Simulation summary

δ-AuSn by r²SCANh => conventional cell volume (4 atoms) 91.80 Å³
As$_{2}$La$_{3}$S [No. 71] by HSE06 hybrid DFT => unit cell volume 336.7 Å³, number of atoms in the cell 12
carbon diselenide [No. 33] by r²SCAN+rVV10 => unit cell volume (12 atoms) 350.2 Å³
InSbSi2Te6 [R3] by r²SCAN+rVV10 => volume of the conventional unit cell (hexagonal axes, Z = 3) 951.9 Å³